DFT results

Calculations on Fm-3m CaF2(110) on Fm-3m KCl(110) with r²SCAN+rVV10 yield a work of separation of 0.369 J/m², a shortest distance across of 2.57 Å and an interface dipole of -0.524 eV.
Calculations on TiSc2Mg2 (I4/mmm, #139) with OFR2 yield a volume of 21.6 Å³ per atom.
With DFT-r2SCAN, we obtain for VLa2LiO6 (P-1, #2) a strongest infrared line of 882 cm-1, a strongest infrared line's intensity of 1060 km/mol, a total infrared intensity of 7786 km/mol and a highest polar longitudinal frequency of 947 cm-1.
Calculations on tetragonal pentaerythritol (C5H12O4) with r²SCAN+rVV10 yield an elastic constant (C11) of 52.1 GPa, an elastic constant (C12) of 43.7 GPa, an elastic constant (C13) of 8.7 GPa, an elastic constant (C33) of 26.2 GPa, an elastic constant (C44) of 7.5 GPa and an elastic constant (C66) of 14.1 GPa.
With DFT-HSE06, we obtain for CsKPoO3 (P-3m1) a calculated band gap of 4.39 eV.
With r²SCAN with HSE06 band edges, we obtain for La vacancy in LaZnPO (P4/nmm) (in the growth that favours it most) a formation energy with Fermi level at valence band top (charge 0) of 6.13 eV, a formation energy with Fermi level at valence band top (charge -1) of 6.15 eV, a formation energy with Fermi level at valence band top (charge -2) of 6.22 eV and a formation energy with Fermi level at valence band top (charge -3) of 6.38 eV.
Calculations on Fm-3m PbF2(111) on P42/nmc HfO2(101) with r²SCAN+rVV10 yield a work of separation of 1.14 J/m², a shortest distance across of 2.09 Å and an interface dipole of -0.861 eV.
With vdW-DF, we obtain for Al2Cu3Ag2 (C2/m, #12) an energy of formation of -0.08 eV per atom.
With DFT-r2SCAN, we obtain for SrIrGaAl3 (Pmma) a resistivity times mean free path along worst axis of 32.3 ×10⁻¹⁶ Ω m².
With r²SCAN+rVV10, we obtain for C14H19NO5 (P1) a shear modulus of 6.1 GPa, a Young's modulus of 15.6 GPa, a Poisson ratio of 0.28, a density of 1.37 g/cm³, a hydrostatic bulk modulus of 11.2 GPa and a universal anisotropy index of 1.9.
Calculations on Y4Sr3Te8 (C2/m, #12) with r²SCAN+rVV10 yield a resistivity times mean free path along worst axis of 40.0 ×10⁻¹⁶ Ω m².
Calculations on Bi14O24S (Cm, #8) with DFT-HSE06 yield an energy of formation of -1.18 eV per atom.